Task: estimate the r²SCAN result for LiZrIn2 (Cmmm).
Answer: density 6.37 g/cm^3, cohesive energy (E_coh) 3.39 eV/atom and Fermi-level density of states 0.478 per eV per atom

Task: estimate the r²SCAN result for SrAc2O4 (I-42d).
Answer: density 8.61 g/cm^3 and cohesive energy (E_coh) 6.23 eV/atom

Task: estimate the r²SCAN result for Nb2C2H (P63/mmc).
Answer: density 7.41 g/cm^3, energy above the convex hull of competing phases 298 meV atom⁻¹, cohesive energy (E_coh) 6.36 eV/atom and Fermi-level density of states 0.38 per eV per atom

Task: estimate the r²SCAN result for MgIrAl (Pnma).
Answer: density 8.68 g/cm^3, cohesive energy (E_coh) 4.75 eV/atom and Fermi-level density of states 0.30 per eV per atom

Q: What does r2SCAN+rVV10 give for NbOF3 (niobium oxytrifluoride) (Imm2)?
A: The density is 4.30 g/cm^3, the energy above the convex hull of competing phases is 66 meV atom⁻¹ and the cohesive energy (E_coh) is 5.67 eV/atom.

Task: estimate the GGA-PBEsol result for Mo2AlB2 (P4/mbm).
Answer: density 7.46 g/cm^3 and Fermi-level density of states 0.46 per eV per atom

Task: estimate the GGA-PBE result for CsReF8 (cesium octafluororhenate(VII)) (P422).
Answer: density 4.20 g/cm^3, energy above the convex hull of competing phases 8 meV atom⁻¹ and cohesive energy (E_coh) 4.07 eV/atom

Task: estimate the GGA-PBEsol result for Pt3Hg2Tl (P6/mmm).
Answer: density 15.92 g/cm^3 and Fermi-level density of states 0.341 per eV per atom